With r²SCAN shifted to the HSE06 gap, we obtain for RbAlH2 (Pnma) a computed absorption onset energy minus bandgap of 0.00 eV, a photon energy at which the direct absorption coefficient reaches 10 μm⁻¹ of 2.00 eV and an ideal solar cell efficiency for a 0.5 μm thick absorber with direct absorption only of 26.9 %.
Calculations on TlRuO4 (P2) with DFT-r2SCAN yield an atomic volume of 12.8 Å3/atom.
With DFT-r2SCAN, we obtain for Y2Pt5Cu2Ga (P4/mbm) a zz component of the Y electric-field-gradient tensor in its principal axis system of -4.28 ×10²¹ V/m², an Y-site field-gradient asymmetry parameter of 0.26, a zz component of the Cu electric-field-gradient tensor in its principal axis system of -4.34 ×10²¹ V/m², a Cu-site field-gradient asymmetry parameter of 0.40, a Cu quadrupolar coupling magnitude of 23.1 MHz and a highest-frequency Cu NQR line of 11.8 MHz.
Calculations on MgIn6Bi2 (C2/c) with r²SCAN+rVV10 yield a density of states at the Fermi level with spin-orbit coupling of 0.43 per eV per atom.
Calculations on Cu2AuSiSe4 (I-42m) with DFT-r2SCAN yield a density of states at the Fermi level with spin-orbit coupling of 0.77 per eV per atom.
With r²SCAN+rVV10, we obtain for SrGe3 (R-3m) a modulus of rigidity (G) of 38 GPa and an elastic modulus (E) of 94 GPa.
With DFT-r2SCAN, we obtain for Ca6Pd2Au (Immm) a plasma frequency ω_p of 2.70 eV, a Fermi velocity v_F (rms) of 3.67 ×10⁵ m/s, a ρ_0λ product of 26.3 ×10⁻¹⁶ Ω m², a minimum plasma energy ħω_p of 2.60 eV, a maximum plasma energy ħω_p of 2.80 eV and a resistivity scaling figure of merit ρλ for the best axis of 24.4 ×10⁻¹⁶ Ω m².
Calculations on Hf6RuSn2 (P-62m) with DFT-r2SCAN yield a lightness in the CIE L*a*b* color space of 76, an a* of 0.00, a CIELAB b* of 4 and a CIELAB chroma of 4.
With DFT-r2SCAN, we obtain for the Zr5Sb3P (10-10) surface (P63/mcm) (Sb termination above Zr) a vacuum work function of 4.23 eV.
Calculations on ScInS2 (R3m) with DFT-PBEsol (remark: without LO-TO splitting) yield a maximum zone-center phonon frequency (no LO-TO splitting) of 314 cm-1.
Calculations on the gamma-WO3 (001) surface with DFT-r2SCAN yield a surface IP of 8.12 eV.
Calculations on Zn7Be7Se10S4 (Fdd2) with DFT-r2SCAN yield a theoretical density of 4.52 g/cm^3, a ΔE vs. competing phases of 40 meV per atom and a cohesive energy per atom of 3.58 eV/atom.